r2SCAN run on In7NiCu8Te16 (P-4) finished: unit-cell volume = 944.6 Å³, number of formula units Z = 1
PET-MAD-S 1.6 (machine-learned potential) run on MoO3 (Pm-3m) finished: unit-cell volume = 54.50 Å³, number of formula units Z = 1, volume per atom = 13.63 Å³
r²SCAN+U+rVV10 run on KCdMnBr5 (C2/c) finished: unit-cell volume (32 atoms) = 1020 Å³
r²SCAN+rVV10 run on CsLiTe (P4/nmm) finished: unit-cell volume = 207.0 Å³, number of atoms in the cell = 6, volume per atom = 34.50 Å³
SCAN run on BaAl3Si (I4mm) finished: unit-cell volume (10 atoms) = 223.1 Å³, volume per atom = 22.31 Å³
PBE run on ordered ZnS0.5Se0.375Te0.125 (P3m1) finished: unit-cell volume = 360.7 Å³, number of atoms in the cell = 16
r2SCAN run on Mg4ZnSe5 (Cmc21) finished: unit-cell volume = 1023 Å³, number of formula units Z = 4
r²SCAN+U run on V4O9 (Cmmm) finished: unit-cell volume (52 atoms) = 652.1 Å³